We ran DFT-r2SCAN on KAgCrO4 in P21/m, monoclinic and found that its field gradient Vzz (K) is -2.15 ×10²¹ V/m², its field gradient's asymmetry (K) is 0.51, its quadrupole coupling size (K) is 3.13 MHz, its highest NQR line (K) is 1.63 MHz, its field gradient Vzz (Ag) is -4.46 ×10²¹ V/m² and its field gradient's asymmetry (Ag) is 0.12.

When Na2ZrTeSe2 in C2/m is calculated with r²SCAN+rVV10 shifted to the HSE06 gap, the refractive index at 589 nm (nearly perpendicular to the ab plane) is 3.16, the refractive index at 589 nm (at 8° from a) is 3.63 and the refractive index at 589 nm (along b) is 3.68.

When AgZn2BO4 in I-42m, tetragonal is calculated with r²SCANh, the theoretical band gap is 1.84 eV.

When Ga4GeSb2Te in I-42m, tetragonal (temperature: 600 K) is calculated with r²SCAN+rVV10, the lattice thermal conductivity within one 100 nm grain (a) is 3.6 W/(m K), the lattice thermal conductivity within one 100 nm grain (b) is 3.6 W/(m K) and the lattice thermal conductivity within one 100 nm grain (c) is 3.0 W/(m K).

When a S dopant on a Se site (SSe) in a sheet of CrSeBr (1/12 substitution) is calculated with DFT-PBEsol, the electron affinity is 5.45 eV.

We ran r²SCAN+U and HSE06 on HgV2(P2O7)2 in P-1 and found that its static dielectric constant is 8.1.

When PtGeSe in Pca21 is calculated with rev-vdW-DF2, the formation energy is -0.54 eV per atom.

We ran WC on a neutral Ge monovacancy (VGe) in Sn2Ge3SiN8 in R3m, rhombohedral (28-atom supercell) and found that its theoretical widest gap near the Fermi level is 0.219 eV and its theoretical gap between filled and empty levels is 0.000 eV.

When Fm-3m HoN(100) on Pm-3m BaSnO3(110) is calculated with r²SCAN+rVV10, the work of separation is 1.35 J/m², the shortest distance across is 2.13 Å and the interface dipole is -0.888 eV.

We ran DFT-r2SCAN on TiNbC2 in R-3m, rhombohedral and found that its density is 6.39 g/cm³, its energy above competing phases is 7 meV/atom, its cohesive energy is 7.43 eV/atom and its states at Fermi level is 0.30 per eV per atom.

We ran DFT-HSE06 on AsO2 in P21/m, monoclinic and found that its theoretical least direct gap is 5.12 eV and its theoretical band gap with spin-orbit coupling is 4.94 eV.

When a (001)-oriented surface of Y2HfO5 in Cmcm, orthorhombic (film 10.8 angstroms in thickness) is calculated with DFT-PBEsol, the surface ionization energy is 4.46 eV.

When GaCr3Te6 in P3m1 is calculated with r²SCAN+rVV10, the net spin moment (with spin-orbit coupling) is 9.08 μB per formula unit.

We ran DFT-r2SCAN on elpasolite Cs2NaLuF6 and found that its bulk over shear modulus is 1.82, its longitudinal sound speed is 3.57 km/s, its transverse sound speed is 2.01 km/s, its mean sound speed is 2.24 km/s, its Debye temperature is 254 K and its minimum lattice thermal conductivity is 0.61 W/(m K).

When Si on Hf's site next to a vacancy of O in monoclinic HfO2 in P21/c is calculated with PBE0 (remark: some electrons of Si_Hf–v_O(-4) may be the host's own), the transition level above valence band (-2/-4) is 5.61 eV.

We ran DFT-r2SCAN on TiCoPt6 in P4/mmm, tetragonal and found that its states at the Fermi level per eV per atom of its element (Ti 3d) is 0.39, its states at the Fermi level per eV per atom of its element (Co 3d) is 0.48 and its states at the Fermi level per eV per atom of its element (Pt 5d) is 0.73.